First-principles data

* In3Hf2Mg3 (space group Pmmm): r2SCAN G 52.7 GPa, Young's modulus E 129 GPa, transverse contraction ratio 0.22, ρ 7.64 g/cm³, inverse volume compressibility 77.9 GPa, universal anisotropy index A^U 0.10
* Lu3Si5/Si(110) Schottky contact: r2SCAN interfacial energy σ 0.787 J m-2